Calculated properties

Task: estimate the r²SCAN+U result for Ag<sub>2</sub>NiMnO<sub>4</sub> in P2/m, no. 10 (T = 600 K).
Answer: lattice thermal conductivity (a) 6.9 W/(m K), lattice thermal conductivity (b) 10 W/(m K) and lattice thermal conductivity (c) 11 W/(m K)